Simulation summary

Task: estimate the G0W0 from r2SCAN result for BaTeF6 [P21] (gap: G0W0).
Answer: calculated Eg^dir (G0W0, no excitonic effects) 7.89 eV